monoclinic RbAgRuCl<sub>6</sub> in C2 | r2SCAN+rVV10 | m<sub>e</sub>*[010] 2.9 m₀ | electron effective mass at 11° from [101] 3.8 m₀ | electron effective mass at 24° from the c axis 6.0 m₀
Mn2CrNpO8 in Cmm2 | r2SCAN+U | electron mass parallel to the a-axis 16 m₀ | m<sub>e</sub>*[010] 22 m₀
rhombohedral NaBiTeS in R3m | r2SCAN+rVV10 | ab-plane effective electron mass 0.15 m₀ | effective electron mass in the c direction 1.4 m₀
monoclinic C<sub>10</sub>H<sub>14</sub>O<sub>2</sub> in P2<sub>1</sub> | r2SCAN+rVV10 | m<sub>e</sub>*[010] 9.6 m₀ | electron mass parallel to the a-axis 29 m₀
trigonal Rb<sub>3</sub>Hg<sub>2</sub>F<sub>9</sub> in P-3m1 | r2SCAN | ab-plane effective electron mass 1.2 m₀ | effective electron mass in the c direction 7.7 m₀
monoclinic Ba<sub>2</sub>InTaS<sub>6</sub> in P2<sub>1</sub>/c | r2SCAN+rVV10 | m<sub>e</sub>*[010] 0.49 m₀ | electron effective mass at 6° from the normal to the bc plane 0.51 m₀ | electron effective mass at 6° from the c axis 0.54 m₀
tetragonal Tl<sub>2</sub>SeI<sub>2</sub>Br<sub>4</sub> in I4/m | r2SCAN+rVV10 | ab-plane effective electron mass 0.68 m₀ | effective electron mass in the c direction 0.33 m₀
trigonal CsSnSbF<sub>6</sub> in P3 | r2SCAN | ab-plane effective electron mass 1.3 m₀ | effective electron mass in the c direction 0.99 m₀